Calculated properties

Sc2TiIr3 (P4/mmm)
functional: r2SCAN
Im ε_inter at ħω = 3 eV: 17
Im ε_inter at ħω = 5 eV: 14

hexagonal HfPdIn (P-62c)
functional: r2SCAN
Im ε_inter at ħω = 0.5 eV: 36
Im ε_inter at ħω = 0.75 eV: 29
Im ε_inter at ħω = 1 eV: 29
Im ε_inter at ħω = 1.25 eV: 26
Im ε_inter at ħω = 1.5 eV: 29
Im ε_inter at ħω = 2 eV: 24

trigonal Sr₃InTi₂O₉ (P-3m1)
functional: r2SCAN
Im ε_inter at ħω = 0.5 eV: 4.6
Im ε_inter at ħω = 0.75 eV: 2.1
Im ε_inter at ħω = 1 eV: 0.79
Im ε_inter at ħω = 1.25 eV: 0.20
Im ε_inter at ħω = 1.5 eV: 0.10
Im ε_inter at ħω = 2 eV: 0.07

monoclinic Y₂Ir₂In₃ (C2/m)
functional: r2SCAN
Im ε_inter at ħω = 3 eV: 15
Im ε_inter at ħω = 5 eV: 8.3

MgAgAu2 (I-4m2)
functional: r2SCAN
Im ε_inter at ħω = 3 eV: 7.3
Im ε_inter at ħω = 5 eV: 3.9

orthorhombic Au₄Si (C222₁)
functional: r2SCAN
Im ε_inter at ħω = 0.5 eV: 26
Im ε_inter at ħω = 0.75 eV: 27
Im ε_inter at ħω = 1 eV: 39
Im ε_inter at ħω = 1.25 eV: 48
Im ε_inter at ħω = 1.5 eV: 44
Im ε_inter at ħω = 2 eV: 31

orthorhombic SrMg₃Si₃ (Cmcm)
functional: r2SCAN
Im ε_inter at ħω = 3 eV: 26
Im ε_inter at ħω = 5 eV: 6.5

cubic YMgHg₂ (Fm-3m)
functional: r2SCAN
Im ε_inter at ħω = 3 eV: 11
Im ε_inter at ħω = 5 eV: 4.2

monoclinic AsTeO₅ (C2/c)
functional: r2SCAN
Im ε_inter at ħω = 0.5 eV: 15
Im ε_inter at ħω = 0.75 eV: 7.8
Im ε_inter at ħω = 1 eV: 2.3
Im ε_inter at ħω = 1.25 eV: 1.1
Im ε_inter at ħω = 1.5 eV: 0.69
Im ε_inter at ħω = 2 eV: 0.52

tetragonal Cu₃AsO₄ (I-42m)
functional: r2SCAN
Im ε_inter at ħω = 3 eV: 1.6
Im ε_inter at ħω = 5 eV: 2.3

cubic YAg₂Al (Fm-3m)
functional: r2SCAN
Im ε_inter at ħω = 3 eV: 9.3
Im ε_inter at ħω = 5 eV: 7.3

tetragonal CaZrZn (I4/mmm)
functional: r2SCAN
Im ε_inter at ħω = 3 eV: 6.9
Im ε_inter at ħω = 5 eV: 5.4

trigonal CaAu₂ZnGa₂ (P-3m1)
functional: r2SCAN
Im ε_inter at ħω = 3 eV: 12
Im ε_inter at ħω = 5 eV: 4.6

In5Te6 (C2/m)
functional: r2SCAN+rVV10
Im ε_inter at ħω = 0.5 eV: 30
Im ε_inter at ħω = 0.75 eV: 15
Im ε_inter at ħω = 1 eV: 10
Im ε_inter at ħω = 1.25 eV: 6.9
Im ε_inter at ħω = 1.5 eV: 7.0
Im ε_inter at ħω = 2 eV: 8.8

tetragonal Rh₄In₃Al (P4/mmm)
functional: r2SCAN
Im ε_inter at ħω = 0.5 eV: 25
Im ε_inter at ħω = 0.75 eV: 35
Im ε_inter at ħω = 1 eV: 24
Im ε_inter at ħω = 1.25 eV: 20
Im ε_inter at ħω = 1.5 eV: 18
Im ε_inter at ħω = 2 eV: 14

Mn₂NiGa martensite (I-4m2)
functional: r2SCAN
Im ε_inter at ħω = 3 eV: 19
Im ε_inter at ħω = 5 eV: 8.3

Heusler Cu₂MnIn
functional: r2SCAN
Im ε_inter at ħω = 0.5 eV: 15
Im ε_inter at ħω = 0.75 eV: 7.9
Im ε_inter at ħω = 1 eV: 6.0
Im ε_inter at ħω = 1.25 eV: 7.9
Im ε_inter at ħω = 1.5 eV: 22
Im ε_inter at ħω = 2 eV: 5.6

hexagonal Y₃Ir₂PtIn₃ (P-62m)
functional: r2SCAN
Im ε_inter at ħω = 0.5 eV: 53
Im ε_inter at ħω = 0.75 eV: 48
Im ε_inter at ħω = 1 eV: 34
Im ε_inter at ħω = 1.25 eV: 29
Im ε_inter at ħω = 1.5 eV: 22
Im ε_inter at ħω = 2 eV: 11

orthorhombic CaMnN₃ (Cmcm)
functional: r2SCAN
Im ε_inter at ħω = 0.5 eV: 26
Im ε_inter at ħω = 0.75 eV: 28
Im ε_inter at ħω = 1 eV: 9.4
Im ε_inter at ħω = 1.25 eV: 16
Im ε_inter at ħω = 1.5 eV: 13
Im ε_inter at ħω = 2 eV: 15

Tc2As3 (P-1)
functional: r2SCAN
Im ε_inter at ħω = 0.5 eV: 25
Im ε_inter at ħω = 0.75 eV: 22
Im ε_inter at ħω = 1 eV: 21
Im ε_inter at ħω = 1.25 eV: 21
Im ε_inter at ħω = 1.5 eV: 20
Im ε_inter at ħω = 2 eV: 16

BaZn (Pm-3m)
functional: r2SCAN
Im ε_inter at ħω = 3 eV: 3.3
Im ε_inter at ħω = 5 eV: 2.8

CaCu2BS4 (I-42m)
functional: r2SCAN
Im ε_inter at ħω = 0.5 eV: 25
Im ε_inter at ħω = 0.75 eV: 12
Im ε_inter at ħω = 1 eV: 2.4
Im ε_inter at ħω = 1.25 eV: 2.6
Im ε_inter at ħω = 1.5 eV: 2.4
Im ε_inter at ħω = 2 eV: 1.5

rhombohedral HfZrC₂ (R-3m)
functional: r2SCAN
Im ε_inter at ħω = 0.5 eV: 29
Im ε_inter at ħω = 0.75 eV: 31
Im ε_inter at ħω = 1 eV: 25
Im ε_inter at ħω = 1.25 eV: 20
Im ε_inter at ħω = 1.5 eV: 17
Im ε_inter at ħω = 2 eV: 15

monoclinic Y₂Ni₆Ga (C2/m)
functional: r2SCAN
Im ε_inter at ħω = 3 eV: 13
Im ε_inter at ħω = 5 eV: 6.7

monoclinic Hf₄AlSi₄ (C2/m)
functional: r2SCAN
Im ε_inter at ħω = 0.5 eV: 55
Im ε_inter at ħω = 0.75 eV: 43
Im ε_inter at ħω = 1 eV: 34
Im ε_inter at ħω = 1.25 eV: 32
Im ε_inter at ħω = 1.5 eV: 27
Im ε_inter at ħω = 2 eV: 20

orthorhombic Ba₂IrZn (Amm2)
functional: r2SCAN
Im ε_inter at ħω = 0.5 eV: 12
Im ε_inter at ħω = 0.75 eV: 21
Im ε_inter at ħω = 1 eV: 25
Im ε_inter at ħω = 1.25 eV: 18
Im ε_inter at ħω = 1.5 eV: 16
Im ε_inter at ħω = 2 eV: 16

orthorhombic Ba₂Pd₂Ge (Fdd2)
functional: r2SCAN
Im ε_inter at ħω = 0.5 eV: 27
Im ε_inter at ħω = 0.75 eV: 22
Im ε_inter at ħω = 1 eV: 29
Im ε_inter at ħω = 1.25 eV: 33
Im ε_inter at ħω = 1.5 eV: 28
Im ε_inter at ħω = 2 eV: 16

tetragonal In₄Ga₅Sn (P4/nmm)
functional: r2SCAN
Im ε_inter at ħω = 3 eV: 9.7
Im ε_inter at ħω = 5 eV: 2.4

tetragonal Ba₂PtAu₃In₄ (P-4m2)
functional: r2SCAN
Im ε_inter at ħω = 0.5 eV: 72
Im ε_inter at ħω = 0.75 eV: 49
Im ε_inter at ħω = 1 eV: 38
Im ε_inter at ħω = 1.25 eV: 28
Im ε_inter at ħω = 1.5 eV: 26
Im ε_inter at ħω = 2 eV: 14

monoclinic Ca₃Ni₄Sn₂ (C2/m)
functional: r2SCAN
Im ε_inter at ħω = 3 eV: 7.6
Im ε_inter at ħω = 5 eV: 4.9

tetragonal V₂Fe₂Co₂GeSi (P-4m2)
functional: r2SCAN
Im ε_inter at ħω = 3 eV: 24
Im ε_inter at ħω = 5 eV: 9.1

tetragonal DyRuAsO (P4/nmm)
functional: r2SCAN
Im ε_inter at ħω = 0.5 eV: 4.5
Im ε_inter at ħω = 0.75 eV: 4.8
Im ε_inter at ħω = 1 eV: 4.7
Im ε_inter at ħω = 1.25 eV: 4.9
Im ε_inter at ħω = 1.5 eV: 4.4
Im ε_inter at ħω = 2 eV: 14